Calculated properties

formula  theory  result
Al8Ga28N36:C  VASP (HSE06 on PBE+U geometries)  level above the valence edge 1.115 eV; barrier to hole capture 0.248 eV; DLTS peak temperature 511 K; luminescence energy 2.19 eV
Ga30In6N36:Ba  VASP (PBE+U)  level above the valence edge 1.085 eV; barrier to hole capture 0.207 eV; log10 of the hole capture coefficient -7.63 cm³/s; radiative electron capture coefficient 0.0459 10⁻¹³ cm³/s
Al14Ga22N36:Ca  VASP (PBE+U)  level above the valence edge 0.9355 eV; log10 of the hole capture coefficient -6.39 cm³/s; luminescence energy 2.63 eV; radiative electron capture coefficient 0.178 10⁻¹³ cm³/s
calcium in a 900 nm film of Ga21In15N36 with a doping density of 1×10^17 cm^-3  VASP (PBE+U)  level above the valence edge 0.4558 eV; log10 of the dark current -25.7 A/cm²
Al12Ga24N36:Si  VASP (PBE+U)  level above the valence edge 1.844 eV; DLTS peak temperature 1840 K; radiative electron capture coefficient 0.168 10⁻¹³ cm³/s
Al32Ga4N36:As  VASP (PBE+U)  level above the valence edge 0.7919 eV; barrier to hole capture 0.127 eV; DLTS peak temperature 402 K; radiative electron capture coefficient 5.47 10⁻¹³ cm³/s
Sr in Ga32In4N36  VASP (HSE06 on PBE+U geometries)  level above the valence edge 0.9869 eV; barrier to hole capture 0.171 eV; log10 of the hole capture coefficient -7.92 cm³/s; radiative electron capture coefficient 0.0610 10⁻¹³ cm³/s
Ba–O center in Ga28In8N36 (layer thickness 10 nm)  VASP (PBE+U)  level above the valence edge 0.6253 eV; log10 of the SRH lifetime -4.75 s; log10 of the internal quantum efficiency at 10 A/cm² 1.93 %
GaN:Hg  VASP (PBE)  level above the valence edge 0.5736 eV; barrier to hole capture 0.457 eV; DLTS peak temperature 320 K; luminescence energy 2.61 eV
mercury in a 600 nm film of Ga19In17N36 with a doping density of 1×10^17 cm^-3  VASP (PBE+U)  level above the valence edge 0.7167 eV
Sr in a 5 nm thick Ga20In16N36 layer  VASP (PBE+U)  level above the valence edge 0.7507 eV; barrier to electron capture 0.219 eV; log10 of the SRH lifetime -7.25 s; internal quantum efficiency at 1000 A/cm² 39.3 %
Al22Ga14N36:Be  VASP (PBE+U)  level above the valence edge 0.9491 eV; barrier to hole capture 0.00734 eV; log10 of the hole capture coefficient -4.82 cm³/s; radiative electron capture coefficient 0.162 10⁻¹³ cm³/s